First-principles data

## H$_{4}$KRbZn in Cmcm
r²SCAN shifted to the HSE06 gap results
long-wavelength limit of the optical refractive index n$_{∞}$: 1.67
ε$_{∞}$: 2.80
index of refraction n for 589 nm light: 1.71
optical birefringence (λ → ∞): 0.012
birefringence value (Δn) at λ = 589 nm: 0.013
reciprocal dispersive power: 24

## Ga$_{8}$RuZr$_{2}$ in P4/mmm
DFT-r2SCAN results
spectral position of the reflectivity minimum: 530 nm
reflectance at the dip: 49 %

## LaNaO$_{6}$Sn$_{2}$ in R3
SevenNet-l3i5 (machine-learned potential) results
average volume per atom: 13 A^3/atom

## Au$_{3}$Ba$_{2}$Ge$_{4}$Pd in P$\bar{4}$m2
DFT-r2SCAN results
L*: 77
a* coordinate in CIELAB color space: -2
b*: 10
CIELAB chroma C*: 10

## LaNaNb$_{2}$O$_{7}$ in I$\bar{4}$m2
DFT-r2SCAN results
2p-projected electron count per O site in the occupied bands: 4.9
band center ε_2p − E$_{VBM}$ of occupied O states: -2.37 eV

## Cu3Au-type Pd$_{3}$Sn, under biaxial strain of +1% in the (110) plane
vdW-DF3-opt1 results
wavenumber of the lowest-lying optical phonon at the Brillouin zone centre (negative if imaginary): 107.8 1/cm

## MgTiIrAl in F-43m, B on Al's site
r²SCAN with HSE06 band edges results
acceptor ionization energy (0/1-): 1.11 eV
(0/1-) level's depth below the conduction band minimum: 0.51 eV
(1-/2-) level relative to the valence band maximum: 1.27 eV
(1-/2-) level's depth below the conduction band minimum: 0.35 eV

## Mg$_{0.75}$Cd$_{0.25}$S/In$_{0.3125}$Ga$_{0.6875}$P$_{0.875}$Sb$_{0.125}$, pseudomorphic on Ge(110)
HSE06 + spin-orbit coupling results
remark: this method failed a lab check: barrier for electrons
conduction band offset of the second layer with respect to the first layer: 0.069 eV

## AuCoZr in Cmcm
DFT-r2SCAN results
g(E$_{F}$): 0.43 per eV per atom

## GeIrY$_{2}$ in P2$_{1}$/m
DFT-r2SCAN results
average atomic basin volume of yttrium from Bader analysis: 16.0 Å^3
average atomic basin volume of iridium from Bader analysis: 30.7 Å^3
average atomic basin volume of germanium from Bader analysis: 27.1 Å^3

## P$_{2}$S$_{6}$SnTl$_{2}$ in P$\bar{3}$m1
r²SCAN+rVV10 results
ρ: 4.89 g/cm^3
formation energy with respect to competing phases: 32 meV per atom
cohesive energy (E$_{coh}$): 3.48 eV per atom

## PtScSi in Pnma
DFT-r2SCAN results
bulk elastic modulus: 161 GPa

## F$_{5}$H$_{2}$NTe in P2$_{1}$
r²SCAN+rVV10 shifted to the HSE06 gap results
long-wavelength limit of the optical refractive index n$_{∞}$: 1.52
ε$_{∞}$: 2.31
index of refraction n for 589 nm light: 1.53
optical birefringence (λ → ∞): 0.036
birefringence value (Δn) at λ = 589 nm: 0.044
reciprocal dispersive power: 55

## AlIr$_{2}$Mn$_{2}$Ti$_{2}$Zn in P$\bar{4}$m2
DFT-r2SCAN results
rigidity modulus: 59.0 GPa
Young's modulus: 158 GPa
Poisson ratio (ν): 0.34
ρ: 9.88 g/cm^3
modulus of hydrostatic compression: 165 GPa
A^U: 5.4

## Al$_{8}$Rh$_{4}$Y in I4/mmm
DFT-r2SCAN results
L*: 78
a* coordinate in CIELAB color space: 3
b*: 13
CIELAB chroma C*: 13

## BaGaNi$_{2}$ in R$\bar{3}$m
DFT-r2SCAN results
worst-axis ρ$_{0λ}$: 58.0 ×10⁻¹⁶ Ω m²